{"formula": "BaCd₂Ge₂", "sg": "I4/mmm", "xc": "r2SCAN", "net moment [μB per formula unit]": 0.00}
{"formula": "Mn₄O₂₄P₆Sr", "sg": "R3̄", "xc": "HSE06", "net magnetic moment [μB per formula unit]": 0.00}
{"formula": "NaTaTe₂", "sg": "P2₁/m", "xc": "r2SCAN+rVV10", "total magnetic moment [μB/formula unit]": 0.00}
{"formula": "chalcopyrite zinc tin arsenide", "xc": "HSE06+D3", "net moment [μB per formula unit]": 0.00}
{"formula": "Nb4Hg", "sg": "I4/mmm", "xc": "r2SCAN+rVV10", "net magnetic moment [μB per formula unit]": 0.00}
{"formula": "I₇Li₃Sr₂", "sg": "C2/m", "xc": "r2SCAN+rVV10", "net magnetic moment [μB/formula unit]": 0.00}
{"formula": "orthorhombic indium tungstate", "xc": "HSE06", "net moment per formula unit [μB]": 0.00}
{"formula": "CaFe₄LaPb₄", "sg": "P4/mmm", "xc": "PBEsol+SOC", "remark": "another spin order may be lower", "net moment [μB per formula unit]": 10.63}
{"formula": "PbZn2O4", "sg": "P4122", "xc": "r2SCAN+U", "total spin moment [μB per formula unit]": 0.00}
{"formula": "CGeSn", "sg": "Cmmm", "xc": "r2SCAN", "net magnetic moment per formula unit [μB]": 0.00}
{"formula": "Al₇Ga₅O₁₈", "sg": "P1", "xc": "r2SCAN", "net magnetic moment [μB/formula unit]": 0.00}
{"formula": "C₂CoSc", "sg": "P4/nmm", "xc": "r2SCAN", "net moment [μB per formula unit]": 0.00}
{"formula": "O₆Sc₂SnTi", "sg": "P2₁/m", "xc": "r2SCAN+rVV10", "net moment [μB/formula unit]": 0.00}
{"formula": "LiRh2Bi", "sg": "Fm-3m", "xc": "r2SCAN", "magnetic moment [μB/formula unit]": 0.00}
{"formula": "Cu₂MgSiTe₄", "sg": "P4̄2m", "xc": "r2SCAN+rVV10", "total spin moment [μB per formula unit]": 0.00}
{"formula": "Br₅ClCs₂Rh", "sg": "I4mm", "xc": "r2SCAN", "remark": "another spin order may be lower", "total spin moment [μB per formula unit]": 1.00}